{"compound": "orthorhombic Cu2ZrTe3 (copper zirconium telluride)", "space_group": "Imm2, #44", "method": "DFT (r2SCAN)", "formation energy [eV/atom]": -0.39}
{"compound": "orthorhombic Zr-Ti-Ir compound ZrTiIr", "space_group": "Imma, #74", "method": "PET-OMat-S (machine-learned potential)", "formation energy [eV/atom]": -0.77}
{"compound": "tetragonal Ba2Pd4Ga3Si (barium palladium gallium silicide)", "space_group": "P-4m2, #115", "method": "DFT (r2SCAN)", "formation energy [eV/atom]": -0.68}
{"compound": "MoF5", "space_group": "C2/m", "experimental value": "formation enthalpy -1387.4 kJ/mol (monoclinic, 298 K)", "method": "HSE06+D3", "remark": "D3 may have made this false", "formation energy [eV/atom]": -2.50}
{"compound": "GaSi2Sb", "space_group": "Cc", "method": "r²SCAN+rVV10", "formation energy [eV/atom]": 0.00}
{"compound": "FeIn2SiSe6", "space_group": "C2", "method": "r²SCAN+rVV10", "formation energy [eV/atom]": -0.54}
{"compound": "trigonal V-Ru compound V2Ru", "space_group": "P-3m1, #164", "method": "RPA@PBEsol", "remark": "doubtful: it includes the strain energy of another functional's geometry", "formation energy [eV/atom]": -0.34}
{"compound": "W0.381Mo0.619S2", "space_group": "P6_3/mmc, #194", "system": "random alloy", "method": "r²SCAN+rVV10", "formation energy [eV/atom]": -0.96}
{"compound": "orthorhombic B2AsSb", "space_group": "Aem2, #39", "method": "BEEF-vdW", "remark": "doubtful: it includes the strain energy of another functional's geometry", "formation energy [eV/atom]": 0.23}
{"compound": "tetragonal VRu4Ge3 (vanadium ruthenium germanide)", "space_group": "I4/mmm, #139", "method": "DFT (r2SCAN)", "formation energy [eV/atom]": -0.30}
{"compound": "orthorhombic Zr2TiN3 (zirconium titanium nitride)", "space_group": "Immm, #71", "method": "DFT (r2SCAN)", "formation energy [eV/atom]": -1.89}
{"compound": "tetragonal HfVGe (hafnium vanadium germanide)", "space_group": "P4/nmm, #129", "method": "DFT (r2SCAN)", "formation energy [eV/atom]": -0.69}
{"compound": "monoclinic Hf (hafnium)", "space_group": "Cm, #8", "method": "DFT (r2SCAN)", "formation energy [eV/atom]": 0.03}
{"compound": "orthorhombic Cs2AgO(NO3)", "space_group": "Pca2_1, #29", "method": "DFT (r2SCAN)", "formation energy [eV/atom]": -0.94}
{"compound": "rhombohedral ordered CdS0.2Se0.6Te0.2", "space_group": "R3m, #160", "method": "hybrid DFT (HSE06)", "remark": "doubtful: it includes the strain energy of another functional's geometry", "formation energy [eV/atom]": -0.56}
{"compound": "Na2PtI6", "space_group": "R-3", "method": "r²SCAN+rVV10", "formation energy [eV/atom]": -0.74}
{"compound": "Mn0.25Zr0.75Pt3", "space_group": "Pm-3m, #221", "system": "random alloy", "method": "DFT (r2SCAN)", "formation energy [eV/atom]": -0.97}
{"compound": "orthorhombic Ru-Pt compound RuPt2", "space_group": "Immm, #71", "method": "DFT (r2SCAN)", "formation energy [eV/atom]": 0.02}
{"compound": "rhombohedral ZnInPS", "space_group": "R3m, #160", "method": "r²SCAN+rVV10", "formation energy [eV/atom]": -0.59}
{"compound": "monoclinic Cs2PtTe3 (cesium platinum telluride)", "space_group": "P2_1/m, #11", "method": "r²SCAN+rVV10", "formation energy [eV/atom]": -0.88}
{"compound": "K5SiO4(OH)", "space_group": "C2/m", "method": "DFT (r2SCAN)", "formation energy [eV/atom]": -2.03}
{"compound": "cubic Zn-Sn compound ZnSn2", "space_group": "Fm-3m, #225", "method": "DFT (PBEsol)", "formation energy [eV/atom]": 0.05}
{"compound": "orthorhombic MgHg2S3 (magnesium mercury sulfide)", "space_group": "Immm, #71", "method": "DFT (LDA)", "formation energy [eV/atom]": -0.58}
{"compound": "CoB", "space_group": "Pnma", "method": "hybrid DFT (HSE06)", "formation energy [eV/atom]": -0.03}